Computed values

| Crystal | Symmetry | Theory | Energy above the convex hull [meV/atom] | Cohesive energy per atom [eV/atom] | Fermi-level density of states [per eV per atom] | γ_bare [mJ/(mol K²)] | Crystallographic density Dx [g/cm^3] | ΔEf with SOC [eV/atom] |
|---|---|---|---|---|---|---|---|---|
| CHfSbZr | P6₃mc, no. 186 | r2SCAN meta-GGA | 81 | 6.42 | 0.46 | 4.32 | 9.47 | -0.869 |
| MnPt₉Sb₂ | P4/mmm, no. 123 | r2SCAN meta-GGA | 62 | 5.25 | 0.36 | 10.1 | 17.66 | -0.255 |